Calculated properties

- Zn2ZrTiTe6 in No. 6: PET-MAD, harmonic, at constant volume, on a structure that the potential relaxed and DFT didn't MLIP harmonic C_V(298 K) 241 J/(mol K)
- CaCrP2O7 in No. 2, element: Ca: a learned potential, harmonic, at constant volume, on a structure that the potential relaxed and DFT didn't MLIP harmonic C_V(298 K) 178 J/(mol K)